Computed values

Ni16CuSn3GePTeSe (Imm2); DFT-r2SCAN; cell volume V (Z = 2) 636.0 Å³
fluorite-type silica (#225); non-SCC DFTB (tight binding); cell volume (Z = 4) 89.60 Å³
tetragonal ruthenium zinc tin germanide Ru<sub>4</sub>Zn<sub>2</sub>SnGe (#123); r2SCAN+rVV10; unit-cell volume (8 atoms) 112.0 Å³; volume per atom 14.00 Å³
tetragonal Ti-Nb-Zn compound Ti<sub>2</sub>Nb<sub>2</sub>Zn (#139); DFT-r2SCAN; unit-cell volume (10 atoms) 167.8 Å³
tetragonal barium hafnium tin oxide Ba<sub>3</sub>HfSnO<sub>7</sub> (#107); MACE-MPA-0 (machine-learned potential); cell volume (24 atoms) 386.6 Å³
BaY2O4 (Fd-3m); DFT-r2SCAN; unit cell volume 986.9 Å³; number of formula units Z 8; volume per atom 17.62 Å³
hexagonal Li-Pd compound Li<sub>2</sub>Pd (#191); DFT-r2SCAN; conventional cell volume 41.46 Å³; number of atoms in the cell 3
Ag3GaBr2F6 (C2/m); DFT-r2SCAN; unit cell volume 393.4 Å³; number of atoms in the cell 24
orthorhombic ordered Hf<sub>0.25</sub>Ti<sub>0.75</sub>Si (#47); MACE-MPA-0 (machine-learned potential); unit cell volume (8 atoms) 121.9 Å³
monoclinic sodium nickel oxide Na<sub>5</sub>Ni<sub>9</sub>O<sub>16</sub> (#10); DFT-r2SCAN; unit cell volume (30 atoms) 297.9 Å³; volume per atom 9.930 Å³
orthorhombic strontium titanium oxide SrTi<sub>2</sub>O<sub>5</sub> (#59); DFT-HSE06; unit-cell volume 222.9 Å³; number of formula units Z 2
tetragonal Zr-Co-Ni compound Zr<sub>5</sub>Co<sub>4</sub>Ni (#123); DFT-r2SCAN; conventional cell volume (Z = 1) 164.9 Å³
PbSi3Ge8 (P1); DFT-r2SCAN; volume of the conventional unit cell (12 atoms) 279.0 Å³
orthorhombic ZnS (zinc sulfide) (#63); rVV10; cell volume 153.8 Å³; number of atoms in the cell 8
rhombohedral ordered CoI<sub>0.75</sub>Br<sub>2.25</sub> (#148); r2SCAN+rVV10; cell volume (hexagonal axes) 2497 Å³; number of atoms in the cell 96; volume per atom 26.01 Å³
monoclinic rubidium yttrium bismuth sulfide Rb<sub>2</sub>YBiS<sub>4</sub> (#10); DFT-PBEsol; cell volume V (Z = 1) 217.9 Å³